DFT results

| formula | symmetry | functional | spin-splitting energy ΔE (VB) [meV] | k-linear spin-splitting coefficient of the valence band [eV Å] | spin-orbit-induced spin splitting in the conduction band [meV] | linear spin-splitting coefficient of the conduction band [eV Å] |
|---|---|---|---|---|---|---|
| SrRhNpO6 | P-31c | r²SCAN + SOC | 0.00 | 0.00 | 0.00 | 0.00 |
| CdCrO4 | C2/m | r²SCAN + SOC | 0.00 | 0.00 | 0.00 | 0.00 |